r2SCAN gives tetragonal TiRuRhZn (#99) a states at the Fermi level of 0.48 per eV per atom.
r²SCAN+rVV10 gives La8As3Se4S (R-3m) an interband ε2 (0.5 eV) of 13, an interband ε2 (0.75 eV) of 3.0, an interband ε2 (1 eV) of 1.2, an interband ε2 (1.25 eV) of 0.76, an interband ε2 (1.5 eV) of 0.65 and an interband ε2 (2 eV) of 1.2.
HSE06+SOC predicts that orthorhombic CuHg2AlTe4 (#31) has a undoped carriers of each sign (600 K) of 3e+15 per cm³ and a undoped carriers of each sign (900 K) of 8.9e+16 per cm³.
r²SCAN with HSE06 band edges predicts that a missing Ti atom (V(Ti)) in tetragonal dizinc titanate (Zn2TiO4) (#95) (in the growth that favours it most) (remark: further charges may be stable) has a formation energy with Fermi level at valence band top (charge +4) of 4.55 eV, a formation energy with Fermi level at valence band top (charge +3) of 3.84 eV, a formation energy with Fermi level at valence band top (charge +1) of 4.90 eV, a formation energy with Fermi level at valence band top (charge 0) of 6.07 eV, a formation energy with Fermi level at valence band top (charge -1) of 7.33 eV and a formation energy with Fermi level at valence band top (charge -2) of 9.01 eV.
r2SCAN gives trigonal YZrIrO6 (#163) a sizes of spin moments (with spin-orbit coupling, Ir) of 0.72 μB and a sizes of spin moments (with spin-orbit coupling, O) of 0.10 μB.
r²SCAN+rVV10 gives chalcopyrite copper aluminium ditelluride a computed Kane energy of the transition across the least direct gap of 3.15 eV.
r2SCAN gives trigonal CaRhIrP2 (#154) a formation energy of -1.07 eV per atom.
HSE06+SOC predicts that the Zn0.5625Mg0.4375S0.125Se0.875/Hg0.25Zn0.75S0.875Te0.125 heterojunction, strained to GaAs (001) has an electron barrier from the first layer into the second of -0.672 eV, a hole barrier from the first layer into the second of -0.408 eV, a computed first layer's gap of 2.839 eV and a computed second layer's gap of 1.758 eV.